Simulation summary

Formula	Symmetry	Functional	Result
TaAu2	P6/mmm	SCAN	cell volume V 50.59 Å³; number of atoms in the cell 3
triclinic In2SSe5	P1, triclinic	HSE06+D3(BJ)	cell volume V 211.6 Å³; number of formula units Z 1; volume per atom 26.46 Å³
Y2MgIrO6	P21/c	r2SCAN	cell volume V 228.6 Å³; number of formula units Z 2
orthorhombic BiO4Rb3	Pmn21, orthorhombic	r2SCAN+rVV10	cell volume V (16 atoms) 403.4 Å³
tetragonal AlCo2Ni	I4/mmm, tetragonal	PET-OMat-S (machine-learned potential)	cell volume V 90.66 Å³; number of formula units Z 2
hexagonal MnRuTm3	P63/m, hexagonal	PBE	cell volume V (10 atoms) 242.5 Å³
SrSc2O4	Ama2	r2SCAN	cell volume V 475.7 Å³; number of atoms in the cell 28
monoclinic MnO15P5	P21/m, monoclinic	r2SCAN+U+rVV10	cell volume V (42 atoms) 559.9 Å³
orthorhombic Se5Ta2	Cmmm, orthorhombic	PBEsol	cell volume V (14 atoms) 386.2 Å³
cubic Hf3N4	-	mBEEF	cell volume V 296.1 Å³; number of atoms in the cell 28
Ni5Mn3	I4/mmm	PBEsol	cell volume V (16 atoms) 181.3 Å³; volume per atom 11.33 Å³
cubic IrScYZn	F-43m, cubic	LAK	cell volume V 319.5 Å³; number of atoms in the cell 16